uklonskovite (NaMg(SO4)F·2H2O), p-type conduction
functional: r²SCAN with spin–orbit coupling
remark: The holes are so heavy that they may hop rather than move in bands, which the calculation assumes
thermoelectric power at 300 K and a carrier density of 1e+18 cm⁻³: 748 uV/K
thermoelectric power at 300 K and a carrier density of 1e+19 cm⁻³: 550 uV/K
thermoelectric power at 300 K and a carrier density of 1e+20 cm⁻³: 352 uV/K
thermoelectric power at 300 K and a carrier density of 1e+21 cm⁻³: 160 uV/K